compound, space group, theory, result
GaIr4Y4, C2/m, DFT-r2SCAN, resistivity times mean free path along worst axis 43.2 ×10⁻¹⁶ Ω m²
IrW4Ta5, P4/mmm, DFT-r2SCAN, states at the Fermi level per eV per atom of its element (Ta 5d) 0.34; states at the Fermi level per eV per atom of its element (W 5d) 0.51; states at the Fermi level per eV per atom of its element (Ir 5d) 0.51
AgMgF4, P21/c, DFT-r2SCAN, bulk modulus 85 GPa
Pb3Li14Rb2O14, Immm, DFT-r2SCAN, highest phonon frequency 714 cm-1; highest longitudinal phonon frequency at gamma 699 cm-1; mean phonon frequency 362 cm-1; Debye temperature of the mean phonon frequency 694 K; widest phonon gap 9 cm-1; zero point energy 67.3 meV/atom